DFT results

Crystal  Symmetry  Method  Remark  Result
KMnZrF₇  Cmcm, orthorhombic  r²SCAN+U  -  volume of the conventional unit cell (Z = 4) 593.2 Å³; volume per atom 14.83 Å³
Ba₂SrIn₃Sn₃H₃  R3, rhombohedral  PET-OMAD-S (machine-learned potential)  -  volume of the conventional unit cell (hexagonal axes) 900.2 Å³; number of formula units Z 3
Ba2Pa2O7  Fd-3m  r²SCAN+rVV10  -  volume of the conventional unit cell 1545 Å³; number of atoms in the cell 88
Cs₂Al₂OSe₃  P-1, triclinic  DFT-r2SCAN  -  volume of the conventional unit cell (16 atoms) 516.8 Å³
MnGa₂O₄  P-3m1, trigonal  rVV10  not the ground state  volume of the conventional unit cell (Z = 1) 83.72 Å³
ReMoP₂  P6₃/mmc, hexagonal  DFT-HSE06  -  volume of the conventional unit cell 111.7 Å³; number of formula units Z 2
Ge3Sn  P-6m2  DFT-PBE  -  volume of the conventional unit cell 215.4 Å³; number of atoms in the cell 8
In2Sc4AlN7  Imm2  PET-OMat-S (machine-learned potential)  -  volume of the conventional unit cell 323.9 Å³; number of atoms in the cell 28